First-principles data

- Al2GaRbBr8 (space group No. 148): r2SCAN+rVV10 calculated band gap 4.1 eV
- C18H21O6P (space group No. 1): r2SCAN+rVV10 shifted to the HSE06 gap refractive index at long wavelengths 1.66, electronic permittivity 2.76, refractive index at 589 nm 1.69, birefringence at long wavelengths 0.182, birefringence at 589 nm 0.200, Abbe number 35
- AlGaCu2Se4 (space group No. 121): r2SCAN shifted to the HSE06 gap calculated onset above band gap 0.04 eV, onset of direct absorption at 10 per μm 2.51 eV, direct absorption at 589 nm 4.8 per μm, efficiency of an ideal solar cell 0.5 μm thick by direct absorption 30.9 %
- AuCaAs (space group No. 194), conduction-band electrons: r2SCAN+SOC (remark: The undoped crystal's own electrons and holes change the coefficient by 10 μV/K or more up to 10²⁰ per cm³ at 300 K, up to 10²⁰ at 600 K and up to 10²⁰ at 900 K, and the second set's often at heavier doping and lower temperature too. Those values, of which some even have their sign reversed, hang on the overlap, and on giving electrons and holes the same relaxation time. r2SCAN can close a real gap) highest power factor over relaxation time (300 K) 5.9 ×10¹⁰ W/(m K² s), highest power factor over relaxation time (600 K) 19 ×10¹⁰ W/(m K² s), highest power factor over relaxation time (900 K) 38 ×10¹⁰ W/(m K² s)
- YIn(BO3)2 (space group R-3): r2SCANh calculated least direct gap 6.15 eV, calculated band gap with spin-orbit coupling 5.67 eV, density 4.81 g/cm³, energy above competing phases 17 meV/atom
- In2Pt4ScY (space group No. 187): DFT-r2SCAN resistivity times mean free path along worst axis 18.7 ×10⁻¹⁶ Ω m²
- Sr3Zn3Si (space group C2/m): DFT-r2SCAN mean Bader basin volume (Sr) 22.5 Å³, mean Bader basin volume (Zn) 31.2 Å³, mean Bader basin volume (Si) 28.9 Å³
- VOF2 (space group Cc): r2SCAN+U electron density of states mass 8.6 m_e, effective density of conduction states at 300 K 6.4e+20 per cm³, distance to the next conduction band of its spin 0.00 eV, hole mass 15 m_e, hole density of states mass 22 m_e, effective density of valence states at 300 K 2.6e+21 per cm³
- CdTe (space group No. 181): r2SCAN+rVV10 and r2SCAN elastic constant (C11) 68.3 GPa, elastic constant (C12) 31.8 GPa, elastic constant (C13) 39.6 GPa, elastic constant (C33) 78.6 GPa, elastic constant (C44) 19.8 GPa
- Au4CuMg (space group No. 12): DFT-r2SCAN (remark: metallic, and in good metals electrons carry most of the heat) bulk over shear modulus 5.27, longitudinal sound speed 3.31 km/s, transverse sound speed 1.29 km/s, mean sound speed 1.46 km/s, Debye temperature 171 K, minimum lattice thermal conductivity 0.51 W/(m K)
- V3PdN (space group Pm-3m): DFT (LDA) formation energy -0.8 eV/atom
- Mo on InP(001): r2SCAN with HSE06 band edges (remark: this method failed a lab check: a barrier's change between two contacts on one III–V crystal; this method failed a lab check: a barrier's change between two nitrides or other such compounds on Si or Ge) electron barrier 0.329 eV, hole barrier 1.01 eV
- HgCu2SbSe2S2 (space group Cm), 2 + 2 superlattice: DFT-r2SCAN formation energy -0.2 eV/atom
- GaY2P (space group No. 63): r2SCAN with the coupling to phonons Sommerfeld coefficient γ in r2SCAN, with any correction for spin-orbit coupling 5.24 mJ/(mol K²)
- Fe14O15 (space group P-1), at 300 K: r2SCAN+U frequency below which heat is carried in 100 nm grains (50%) 80 cm-1, frequency below which heat is carried in 100 nm grains (90%) 202 cm-1
- HfTaAs3O12 (space group No. 161): DFT-r2SCAN electron mass (in the ab plane) 1.9 m_e, electron mass (along c) 2.0 m_e
- BiMnRb (space group No. 129): r2SCAN+rVV10 shifted to the HSE06 gap refractive index at 589 nm (across c) 4.00, refractive index at 589 nm (along c) 3.51
- NiPdAs (space group P-62m), Ni and Pd on each other's sites, charge: 0: DFT-r2SCAN energy to exchange two nearby atoms 0.35 eV
- FeCrAs2 (space group No. 58), double counting: fixed, bands: r2scan, kelvin: 600: r2SCAN+DMFT at 600 K with a fixed double counting magnetic ions' share of the states at the poorer edge of the gap by DMFT, taken as 0 if there is no gap or a wide band sets it 0.00 %
- Ga9Ru5Sm2 (space group No. 139): DFT-r2SCAN states at the Fermi level 0.20 per eV per atom
- SnY5Te4 (space group No. 87): r2SCAN+rVV10 plasma frequency 4.21 eV, rms Fermi velocity 6.67 ×10⁵ m/s, resistivity times mean free path 19.5 ×10⁻¹⁶ Ω m², lowest plasma frequency 4.00 eV, highest plasma frequency 4.60 eV, resistivity times mean free path along best axis 16.6 ×10⁻¹⁶ Ω m²
- MnRh3In2 (space group Cmmm): DFT-r2SCAN states at the Fermi level 0.21 per eV per atom
- CrAg2O4 (space group No. 62): DFT-r2SCAN formation energy -1.2 eV/atom; vs measured: formation enthalpy -731.74 kJ/mol (298 K)
- C18H4I4N4S4 (space group No. 2), under 6 GPa: r2SCAN+rVV10 volume 13 Å³/atom